First-principles data

Ti3Rh2Ga3 (space group P-62m) by r²SCAN → mean Bader charge (Ti) 1.41 e, mean Bader charge (Rh) -1.51 e, mean Bader charge (Ga) -0.40 e
rhombohedral Ba2 Pt1 Se1 (space group R3̄m, no. 166) by r2SCAN+rVV10 → mean Bader charge (Ba) 1.37 e, mean Bader charge (Pt) -1.35 e, mean Bader charge (Se) -1.39 e
monoclinic Al3 Cu7 Y2 (space group P2/m, no. 10) by r²SCAN → mean Bader charge (Y) 1.69 e, mean Bader charge (Cu) -0.91 e, mean Bader charge (Al) 1.00 e
orthorhombic La9 Ni5 O19 (space group Fmm2, no. 42) by r2SCAN+U → mean Bader charge (La) 2.10 e, mean Bader charge (Ni) 1.29 e, mean Bader charge (O) -1.33 e
monoclinic Co1 Nb1 O5 Sr1 (space group C2/c, no. 15) by r2SCAN+U → mean Bader charge (Sr) 1.66 e, mean Bader charge (Co) 1.66 e, mean Bader charge (Nb) 2.90 e, mean Bader charge (O) -1.25 e
SrTa2O6 (space group C2/m) by r²SCAN → mean Bader charge (Sr) 1.69 e, mean Bader charge (Ta) 2.96 e, mean Bader charge (O) -1.27 e
tetragonal As1 Fe4 Ni15 (space group P4/mmm, no. 123) by r²SCAN → mean Bader charge (Fe) 0.53 e, mean Bader charge (Ni) -0.13 e, mean Bader charge (As) -0.24 e
orthorhombic Ca2 Pd2 Si1 (space group Fdd2, no. 43) by r²SCAN → mean Bader charge (Ca) 1.37 e, mean Bader charge (Pd) -1.21 e, mean Bader charge (Si) -0.32 e
triclinic B1 Be1 Na1 O3 (space group P1̄, no. 2) by r²SCAN → mean Bader charge (Na) 0.88 e, mean Bader charge (Be) 1.77 e, mean Bader charge (B) 2.43 e, mean Bader charge (O) -1.69 e
Ra3Mn2RuO9 (space group R3m) by r2SCAN+U → mean Bader charge (Ra) 1.66 e, mean Bader charge (Mn) 1.92 e, mean Bader charge (Ru) 1.78 e, mean Bader charge (O) -1.18 e
hexagonal Co3 Si1 Ti2 (space group P6₃/mmc, no. 194) by r²SCAN → mean Bader charge (Ti) 1.40 e, mean Bader charge (Co) -0.86 e, mean Bader charge (Si) -0.22 e
rhombohedral Co3 Gd2 Zn14 (space group R3̄m, no. 166) by r²SCAN → mean Bader charge (Gd) 1.50 e, mean Bader charge (Co) -0.30 e, mean Bader charge (Zn) -0.15 e
hexagonal Mn3 Ni1 (space group P6₃/mmc, no. 194) by r²SCAN → mean Bader charge (Mn) 0.26 e, mean Bader charge (Ni) -0.79 e
stannite-type Cu₂FeGeSe₄ by r²SCAN → mean Bader charge (Cu) 0.43 e, mean Bader charge (Fe) 0.93 e, mean Bader charge (Ge) 0.94 e, mean Bader charge (Se) -0.68 e
hexagonal Au2 Ga2 Mg1 (space group P6₃/mmc, no. 194) by r²SCAN → mean Bader charge (Mg) 1.61 e, mean Bader charge (Au) -1.33 e, mean Bader charge (Ga) 0.52 e
monoclinic Br4 Cr1 H1 (space group C2/c, no. 15) by r2SCAN+U+rVV10 → mean Bader charge (Cr) 1.49 e, mean Bader charge (H) 0.29 e, mean Bader charge (Br) -0.44 e